| formula | symmetry | case | functional | isomer shift against CaSnO3 or SnO2 (Sn) [mm/s] | quadrupole splitting (Sn) [mm/s] | field gradient Vzz (Sn) [×10²¹ V/m²] | field gradient's asymmetry (Sn) |
|---|---|---|---|---|---|---|---|
| SnZnTeO6 | #163 | Sn-119 Mossbauer data | r2SCAN | 0.02 | 0.00 | 0.02 | 0.00 |
| MnPd3Sn intermetallic | #15 | Sn-119 Mossbauer data | r2SCAN | 1.42 | -0.23 | 2.63 | 0.48 |
| Mg3IrPd2Sn3 | P-62m | 119Sn Mössbauer spectrum | r2SCAN | 1.99 | 1.20 | -12.7 | 0.93 |
| Hf6NiSn2 intermetallic | #189 | Sn-119 Mossbauer data | r2SCAN | 1.65 | -1.11 | 13.4 | 0.00 |
| scandium tin selenide Sc6SnSe4 | #63 | Sn-119 Mossbauer data | r2SCAN | 1.75 | 0.33 | -3.80 | 0.52 |
| K3La3SnS8 | R-3m | 119Sn Mössbauer spectrum | r2SCAN+rVV10 | 1.09 | 0.07 | -0.87 | 0.00 |
| Ba2Ag4In3Sn intermetallic | #115 | Sn-119 Mossbauer data | r2SCAN | 2.14 | 1.17 | -14.1 | 0.00 |
| Nb14InSn intermetallic | #65 | Sn-119 Mossbauer data | r2SCAN | 1.49 | 0.34 | -3.98 | 0.32 |
| Ca2Cu2Sn intermetallic | #71 | Sn-119 Mossbauer data | r2SCAN | 1.67 | -0.31 | 3.71 | 0.19 |
| Hf6PtSn2 intermetallic | #189 | Sn-119 Mossbauer data | r2SCAN | 1.63 | -1.05 | 12.7 | 0.00 |
| Ca5Al5Sn | P-6m2 | 119Sn Mössbauer spectrum | r2SCAN | 1.95 | -0.44 | 5.26 | 0.00 |
| Tl3NpSn2S6 | C2/m | 119Sn Mössbauer spectrum | r2SCAN+rVV10 | 3.33 | 0.06 | -0.63 | 0.61 |
| Y3Mg2Au3Sn | Amm2 | 119Sn Mössbauer spectrum | r2SCAN | 1.74 | -0.85 | 10.0 | 0.36 |
| strontium tin arsenide Sr3Sn2As4 | #15 | Sn-119 Mossbauer data | r2SCAN+rVV10 | 1.86 | -0.87 | 9.87 | 0.64 |